Calculated properties

Task: estimate the r2SCAN+rVV10 with HSE06 band edges result for C11b TaNi₂(001) deposited on cubic CdSe(100) (remark: this method failed a lab check: a barrier's change between two metals on one substrate).
Answer: electron barrier 0.56 eV and hole barrier 0.83 eV

Task: estimate the r2SCAN+U result for CrSnAsO₆ (P4₂nm).
Answer: elastic constant (C11) 295 GPa, elastic constant (C12) 193 GPa, elastic constant (C13) 148 GPa, elastic constant (C33) 501 GPa, elastic constant (C44) 120 GPa and elastic constant (C66) 229 GPa

Task: estimate the r2SCAN result for Ca₈Fe₃N₈ (C2/m).
Answer: volume 15.8 Å³/atom

Q: What does r2SCAN give for the (0 1 0) surface plane of In₂GeTe₃ (Immm)?
A: The surface energy is 0.25 J/m2.

Q: What does r2SCAN give for La₃Cu₃Sb₄ (I-43d) (at 300 K)?
A: The median speed (heat carriers) is 2.2 km/s.

Q: What does r2SCAN+rVV10 give for FrTaSiS₅ (P-1)?
A: The calculated least direct gap is 1.18 eV, the calculated band gap with spin-orbit coupling is 1.16 eV and the calculated least direct gap with spin-orbit coupling is 1.16 eV.

Task: estimate the r2SCAN result for Pr₂SnS₅ (Pbam).
Answer: distance to the next valence band 0.11 eV

Q: What does r2SCAN give for Mg₅Pd₄Zn (P4/mmm)?
A: The nearest neighbours (Mg–Pd) is 2.72 Å and the nearest neighbours (Mg–Zn) is 2.82 Å.

Q: What does r2SCAN+U give for Ca₂MnO₃(PO₄) (Cm)?
A: The mean field temperature is 4.2 K, the Curie Weiss temperature is -1.9 K, the magnon bandwidth is 1.4 meV, the fastest magnon speed is 0.69 km/s and the slowest magnon speed is 0.05 km/s.

Q: What does r2SCAN give for LaZr5 (P-6m2)?
A: The interband ε2 (0.5 eV) is 75, the interband ε2 (0.75 eV) is 74, the interband ε2 (1 eV) is 63, the interband ε2 (1.25 eV) is 53, the interband ε2 (1.5 eV) is 40 and the interband ε2 (2 eV) is 26.

Task: estimate the SevenNet-l3i5 (machine-learned potential) result for LuIrAl (P-62m) (remark: doubtful: it relaxed to a cell whose proportions differ from the given one's by over 8%).
Answer: shear modulus (Hill average) 22.06 GPa, Young's modulus (Hill average) 62.89 GPa, elastic constant C11 161.0 GPa, elastic constant C12 122.8 GPa, elastic constant C13 130.2 GPa and elastic constant C33 177.9 GPa

Q: What does r2SCAN+rVV10 give for ZrSb (P6₃/mmc)?
A: The states at the Fermi level per eV per atom of its element (Zr 4d) is 0.71, the states at the Fermi level per eV per atom of its element (Sb 5s) is 0.003 and the states at the Fermi level per eV per atom of its element (Sb 5p) is 0.042.

Task: estimate the r2SCAN result for RhCu₂Zn₆ (C2/m).
Answer: interband ε2 (3 eV) 12 and interband ε2 (5 eV) 6.3

Q: What does r2SCAN+rVV10 give for I4/m Ti5Se4(100) on Pm-3m ScF3(110) (remark: this method failed a lab check: work of separation)?
A: The work of separation is 0.83 J/m².

Task: estimate the r2SCAN result for Ba2Pt4AgSn3 (P-4m2).
Answer: electrons per atom (filled shells, Sn 5s) 1.6, band centre from the Fermi level (filled shells, Sn 5s) -7.61 eV, electrons per atom (filled shells, Sn 5p) 2.9 and band centre from the Fermi level (filled shells, Sn 5p) -3.19 eV

Q: What does PET-OMat-S (machine-learned potential) give for Rb₂SBr₄ (I4/mmm) (+4.5% shear strain between [100] and [001])?
A: The energy relative to the unstrained cell is 1.000 meV/atom and the shear stress is 0.179 GPa.

Task: estimate the r2SCAN+rVV10 result for a 3C-Ag(100)/tetragonal Ti₅Si₄(001) stack.
Answer: work of separation 2.47 J/m², shortest distance across 2.52 Å and contact potential 0.64 eV

Q: What does r2SCAN give for the (1 0 0) surface plane of CoBe₅ (F-43m) (half a layer of Be termination above 2 Be)?
A: The work function is 4.85 eV.

Q: What does Boltzmann equation in r2SCAN give for Ba4TiSn3Si12O36 (P312)?
A: The share of the lattice thermal conductivity that is tunnelling between modes at 300 K by the Boltzmann equation in r2SCAN is 22.86 %, the mean width of the phonons, as a share of their frequency, at 300 K by the Boltzmann equation in r2SCAN is 1.73 % and the mean lattice thermal conductivity in r2SCAN at 300 K is 2.67 W/(m K).

Q: What does Boltzmann equation in r2SCAN give for Zn2GeSiN4 (P21)?
A: The share of the lattice thermal conductivity that is tunnelling between modes at 300 K by the Boltzmann equation in r2SCAN is 0.32 %, the ratio of the best direction's lattice thermal conductivity to the worst's at 300 K by the Boltzmann equation in r2SCAN is 1.21, the lattice thermal conductivity in its worst direction at 300 K by the Boltzmann equation in r2SCAN is 43.98 W/(m K), the mean width of the phonons, as a share of their frequency, at 300 K by the Boltzmann equation in r2SCAN is 0.66 % and the mean lattice thermal conductivity at 300 K by the Boltzmann equation in r2SCAN is 47.82 W/(m K).

Task: estimate the DD-RSH-CAM result for H at an interstitial site (Hᵢ) in Ba₂HfO₄ (I4/mmm).
Answer: transition level above valence band (+1/-1) 4.27 eV and transition level below conduction band (+1/-1) 1.82 eV

Task: estimate the r2SCAN+U result for Rb3V2F7 (I4/mmm).
Answer: nearest neighbours (V–F) 2.08 Å and nearest neighbours (Rb–F) 2.80 Å

Task: estimate the r2SCAN result for Ti5NbFe6 (Immm).
Answer: mean Bader basin volume (Ti) 10.2 Å³, mean Bader basin volume (Nb) 14.7 Å³ and mean Bader basin volume (Fe) 16.5 Å³

Q: What does r2SCAN give for Y₃Mg₃CuZn₂ (P-62m)?
A: The states at the Fermi level per eV per atom of its element (Y 4d) is 1.56, the states at the Fermi level per eV per atom of its element (Cu 3d) is 0.058 and the states at the Fermi level per eV per atom of its element (Zn 3d) is 0.015.

Q: What does r2SCAN give for ZrPtAl (P-62m)?
A: The bulk modulus is 166 GPa.

Task: estimate the r2SCAN result for CuGePSe (R3m).
Answer: shear modulus 35 GPa and Young's modulus 91 GPa

Task: estimate the r2SCAN+rVV10 result for SrCaSn₂S₄ (P2/m).
Answer: bulk over shear modulus 1.78, longitudinal sound speed 5.05 km/s, transverse sound speed 2.86 km/s, mean sound speed 3.18 km/s, Debye temperature 323 K and minimum lattice thermal conductivity 0.70 W/(m K)

Q: What does r2SCAN give for Cr3CoIr4 (I4/mmm)?
A: The calculated band gap with spin-orbit coupling is 0.00 eV.

Task: estimate the r2SCAN result for TiRh₅As (P4/mmm).
Answer: colour CIELAB (L*) 81, colour CIELAB (a*) -2, colour CIELAB (b*) -7 and colour CIELAB (C*) 7

Q: What does r2SCAN give for LiThRhGe₂ (I-4m2)?
A: The formation energy is -0.78 eV/atom.

Task: estimate the HSE06 result for RuFe₂ZnC (P4/mmm) (+3.6% uniaxial strain along [001]) (remark: doubtful).
Answer: calculated band gap 0.00 eV

Task: estimate the RPA+ on HSE06's orbitals result for vacancy-mediated Cd diffusion on the Zn sublattice in ZnTe (q = -2) (remark: this method missed its lab check).
Answer: migration barrier (in all three dimensions) 1.35 eV